{"formula": "Y-CsSnI3", "xc": "hybrid DFT (HSE06)", "theoretical smallest direct band-gap energy Eg,dir [eV]": 2.78}